Simulation summary

Cu2GaAlO4 [P-3m1] by DFT (PBE) → volume of the unit cell 87.04 Å³, number of formula units Z 1, volume per atom 10.88 Å³
orthorhombic Cu3PSSe3 [Pmn21] by r2SCAN+rVV10 → volume of the unit cell (16 atoms) 308.3 Å³